Computed values

Hf3NiAl3Si2 [P-62m] by DFT-r2SCAN -> absorptive part of the interband relative permittivity at 0.5 eV 63, absorptive part of the interband relative permittivity at 0.75 eV 36, absorptive part of the interband relative permittivity at 1 eV 32, absorptive part of the interband relative permittivity at 1.25 eV 30, absorptive part of the interband relative permittivity at 1.5 eV 24, absorptive part of the interband relative permittivity at 2 eV 23
CaY2Sn2 [P4/mbm] by DFT-r2SCAN -> absorptive part of the interband relative permittivity at 3 eV 12, absorptive part of the interband relative permittivity at 5 eV 8.5
cubic Nb6VGa [Pm-3, No. 200] by DFT-r2SCAN -> absorptive part of the interband relative permittivity at 3 eV 17, absorptive part of the interband relative permittivity at 5 eV 11
Sc4GaSnN [Cmcm] by DFT-r2SCAN -> absorptive part of the interband relative permittivity at 3 eV 13, absorptive part of the interband relative permittivity at 5 eV 8.7
Pt5Zn2Sn [Pbam] by DFT-r2SCAN -> absorptive part of the interband relative permittivity at 3 eV 11, absorptive part of the interband relative permittivity at 5 eV 6.9
orthorhombic Nb2RuB2 [Immm, No. 71] by DFT-r2SCAN -> absorptive part of the interband relative permittivity at 0.5 eV 92, absorptive part of the interband relative permittivity at 0.75 eV 62, absorptive part of the interband relative permittivity at 1 eV 43, absorptive part of the interband relative permittivity at 1.25 eV 31, absorptive part of the interband relative permittivity at 1.5 eV 25, absorptive part of the interband relative permittivity at 2 eV 21
monoclinic Sc2Pt3Cu2 [C2/m, No. 12] by DFT-r2SCAN -> absorptive part of the interband relative permittivity at 0.5 eV 61, absorptive part of the interband relative permittivity at 0.75 eV 41, absorptive part of the interband relative permittivity at 1 eV 26, absorptive part of the interband relative permittivity at 1.25 eV 24, absorptive part of the interband relative permittivity at 1.5 eV 24, absorptive part of the interband relative permittivity at 2 eV 17
ZrPdCuAl [P-6m2] by DFT-r2SCAN -> absorptive part of the interband relative permittivity at 3 eV 16, absorptive part of the interband relative permittivity at 5 eV 9.2
Ca2Ni3IrGa4 [P-4m2] by DFT-r2SCAN -> absorptive part of the interband relative permittivity at 0.5 eV 107, absorptive part of the interband relative permittivity at 0.75 eV 56, absorptive part of the interband relative permittivity at 1 eV 38, absorptive part of the interband relative permittivity at 1.25 eV 30, absorptive part of the interband relative permittivity at 1.5 eV 26, absorptive part of the interband relative permittivity at 2 eV 16
TaSiSe [P4/nmm] by r2SCAN+rVV10 -> absorptive part of the interband relative permittivity at 0.5 eV 20, absorptive part of the interband relative permittivity at 0.75 eV 16, absorptive part of the interband relative permittivity at 1 eV 9.4, absorptive part of the interband relative permittivity at 1.25 eV 7.4, absorptive part of the interband relative permittivity at 1.5 eV 9.7, absorptive part of the interband relative permittivity at 2 eV 11
Ca2Ir2GaGe3 [Cm] by DFT-r2SCAN -> absorptive part of the interband relative permittivity at 3 eV 10, absorptive part of the interband relative permittivity at 5 eV 7.7
cubic Ni6Pd2N [Fm-3m, No. 225] by DFT-r2SCAN -> absorptive part of the interband relative permittivity at 0.5 eV 101, absorptive part of the interband relative permittivity at 0.75 eV 61, absorptive part of the interband relative permittivity at 1 eV 50, absorptive part of the interband relative permittivity at 1.25 eV 39, absorptive part of the interband relative permittivity at 1.5 eV 35, absorptive part of the interband relative permittivity at 2 eV 23
TiSnSe3 [P21/m] by r2SCAN+rVV10 -> absorptive part of the interband relative permittivity at 3 eV 11, absorptive part of the interband relative permittivity at 5 eV 11
Y8NiSe4S3 [R-3m] by DFT-r2SCAN -> absorptive part of the interband relative permittivity at 3 eV 4.3, absorptive part of the interband relative permittivity at 5 eV 6.9
tetragonal La2ScIr4Si3 [P-4m2, No. 115] by DFT-r2SCAN -> absorptive part of the interband relative permittivity at 3 eV 15, absorptive part of the interband relative permittivity at 5 eV 11
cubic La4NiZn [F-43m, No. 216] by DFT-r2SCAN -> absorptive part of the interband relative permittivity at 0.5 eV 98, absorptive part of the interband relative permittivity at 0.75 eV 77, absorptive part of the interband relative permittivity at 1 eV 64, absorptive part of the interband relative permittivity at 1.25 eV 51, absorptive part of the interband relative permittivity at 1.5 eV 37, absorptive part of the interband relative permittivity at 2 eV 20
YInSn2 [P4/mmm] by DFT-r2SCAN -> absorptive part of the interband relative permittivity at 0.5 eV 95, absorptive part of the interband relative permittivity at 0.75 eV 64, absorptive part of the interband relative permittivity at 1 eV 44, absorptive part of the interband relative permittivity at 1.25 eV 35, absorptive part of the interband relative permittivity at 1.5 eV 32, absorptive part of the interband relative permittivity at 2 eV 22
orthorhombic Ti2GaSi [Amm2, No. 38] by DFT-r2SCAN -> absorptive part of the interband relative permittivity at 3 eV 13, absorptive part of the interband relative permittivity at 5 eV 9.4
tetragonal FeNi6Ag [P4/mmm, No. 123] by DFT-r2SCAN -> absorptive part of the interband relative permittivity at 0.5 eV 52, absorptive part of the interband relative permittivity at 0.75 eV 40, absorptive part of the interband relative permittivity at 1 eV 39, absorptive part of the interband relative permittivity at 1.25 eV 39, absorptive part of the interband relative permittivity at 1.5 eV 34, absorptive part of the interband relative permittivity at 2 eV 23
tetragonal Ta4W3 [I4/mmm, No. 139] by DFT-r2SCAN -> absorptive part of the interband relative permittivity at 0.5 eV 36, absorptive part of the interband relative permittivity at 0.75 eV 25, absorptive part of the interband relative permittivity at 1 eV 23, absorptive part of the interband relative permittivity at 1.25 eV 18, absorptive part of the interband relative permittivity at 1.5 eV 18, absorptive part of the interband relative permittivity at 2 eV 20
monoclinic Yb2ScSbO6 [P21/c, No. 14] by DFT-r2SCAN -> absorptive part of the interband relative permittivity at 3 eV 0.16, absorptive part of the interband relative permittivity at 5 eV 1.4
trigonal Sr3Ti2NbO9 [P-3m1, No. 164] by r2SCAN+U -> absorptive part of the interband relative permittivity at 3 eV 0.01, absorptive part of the interband relative permittivity at 5 eV 5.0
monoclinic Ti8C3N2 [C2/m, No. 12] by DFT-r2SCAN -> absorptive part of the interband relative permittivity at 3 eV 12, absorptive part of the interband relative permittivity at 5 eV 9.2
hexagonal Y3Pd13B2 [P6/mmm, No. 191] by DFT-r2SCAN -> absorptive part of the interband relative permittivity at 0.5 eV 66, absorptive part of the interband relative permittivity at 0.75 eV 47, absorptive part of the interband relative permittivity at 1 eV 42, absorptive part of the interband relative permittivity at 1.25 eV 36, absorptive part of the interband relative permittivity at 1.5 eV 27, absorptive part of the interband relative permittivity at 2 eV 18